{"compound": "Ta₅VSn₂", "space_group": "P-4m2", "method": "DFT (r2SCAN)", "ΔE_f [eV atom⁻¹]": -0.07}
{"compound": "RuB", "space_group": "P63/mmc", "method": "DFT (r2SCAN)", "ΔE_f [eV atom⁻¹]": -0.18}
{"compound": "AlB2-type scandium diboride", "experiment": "formation enthalpy = -63.3 kcal/mol (298 K)", "method": "DFT-PBEsol", "ΔE_f [eV atom⁻¹]": -0.89}
{"compound": "ordered Hg₀.₈Zn₀.₂Se₀.₄Te₀.₆", "space_group": "Imm2", "method": "vdW-DF3-opt2", "remark": "doubtful: it includes the strain energy of another functional's geometry", "ΔE_f [eV atom⁻¹]": -0.16}